- Ti4CoGe in P4/mcc: DFT (r2SCAN) Ti-3d N(EF) per eV per Ti atom 1.42, Co-3d N(EF) per eV per Co atom 0.89, Ge-4s N(EF) per eV per Ge atom 0.020, Ge-4p N(EF) per eV per Ge atom 0.14
- In6Ga2Bi in C2/m: DFT (r2SCAN) In-5s N(EF) per eV per In atom 0.12, In-5p N(EF) per eV per In atom 0.27, Ga-4s N(EF) per eV per Ga atom 0.091, Ga-4p N(EF) per eV per Ga atom 0.30, Bi-6s N(EF) per eV per Bi atom 0.033, Bi-6p N(EF) per eV per Bi atom 0.46
- MoMnPd4 in P4/mmm: DFT (r2SCAN) Mo-4d N(EF) per eV per Mo atom 0.89, Mn-3d N(EF) per eV per Mn atom 0.10, Pd-4d N(EF) per eV per Pd atom 0.29
- CaYMgZn in P4mm: DFT (r2SCAN) Ca-3d N(EF) per eV per Ca atom 0.64, Y-4d N(EF) per eV per Y atom 1.01, Zn-3d N(EF) per eV per Zn atom 0.010
- Sr4CaFe5O15 in P4/m: r²SCAN+U Sr-4d N(EF) per eV per Sr atom 0.002, Ca-3d N(EF) per eV per Ca atom 0.001, Fe-3d N(EF) per eV per Fe atom 0.10, O-2p N(EF) per eV per O atom 0.12
- MnFe2Ge2 in Pmma: DFT (r2SCAN) Mn-3d N(EF) per eV per Mn atom 0.37, Fe-3d N(EF) per eV per Fe atom 0.63, Ge-4s N(EF) per eV per Ge atom 0.030, Ge-4p N(EF) per eV per Ge atom 0.21
- LaAuGa3 in Cmcm: DFT (r2SCAN) La-5d N(EF) per eV per La atom 0.57, La-4f N(EF) per eV per La atom 0.11, Au-5d N(EF) per eV per Au atom 0.099, Ga-4s N(EF) per eV per Ga atom 0.053, Ga-4p N(EF) per eV per Ga atom 0.25
- SrEu2Al2Ge4 in C2/m: DFT (r2SCAN) Sr-4d N(EF) per eV per Sr atom 0.040, Eu-5d N(EF) per eV per Eu atom 0.081, Eu-4f N(EF) per eV per Eu atom 0.41, Al-3p N(EF) per eV per Al atom 0.013, Ge-4s N(EF) per eV per Ge atom 0.003, Ge-4p N(EF) per eV per Ge atom 0.059
- Rb3Sr3IrO8 in R-3m: DFT (r2SCAN) Sr-4d N(EF) per eV per Sr atom 0.031, Ir-5d N(EF) per eV per Ir atom 1.71, O-2p N(EF) per eV per O atom 0.71
- Pt3AgB in Imm2: DFT (r2SCAN) Pt-5d N(EF) per eV per Pt atom 0.31, Ag-4d N(EF) per eV per Ag atom 0.046, B-2p N(EF) per eV per B atom 0.17
- SrNiSb in C2/m: r²SCAN+rVV10 Sr-4d N(EF) per eV per Sr atom 0.28, Ni-3d N(EF) per eV per Ni atom 1.00, Sb-5s N(EF) per eV per Sb atom 0.016, Sb-5p N(EF) per eV per Sb atom 0.58
- La4As2PS in P2/m: r²SCAN+rVV10 La-5d N(EF) per eV per La atom 0.37, La-4f N(EF) per eV per La atom 0.053, As-4s N(EF) per eV per As atom 0.001, As-4p N(EF) per eV per As atom 0.064, P-3p N(EF) per eV per P atom 0.064, S-3p N(EF) per eV per S atom 0.035
- BaZrSe3 in C2221: r²SCAN+rVV10 Ba-5d N(EF) per eV per Ba atom 0.002, Zr-4d N(EF) per eV per Zr atom 0.027, Se-4p N(EF) per eV per Se atom 0.028
- PaFeSi2 in Pnma: DFT (r2SCAN) Pa-6d N(EF) per eV per Pa atom 0.34, Pa-5f N(EF) per eV per Pa atom 1.26, Fe-3d N(EF) per eV per Fe atom 0.72, Si-3p N(EF) per eV per Si atom 0.15
- Sc3GaAl in Cmcm: DFT (r2SCAN) Sc-3d N(EF) per eV per Sc atom 0.58, Ga-4s N(EF) per eV per Ga atom 0.013, Ga-4p N(EF) per eV per Ga atom 0.17, Al-3p N(EF) per eV per Al atom 0.21
- PdInGa3 in P21/m: DFT (r2SCAN) Pd-4d N(EF) per eV per Pd atom 0.15, In-5s N(EF) per eV per In atom 0.098, In-5p N(EF) per eV per In atom 0.23, Ga-4s N(EF) per eV per Ga atom 0.095, Ga-4p N(EF) per eV per Ga atom 0.19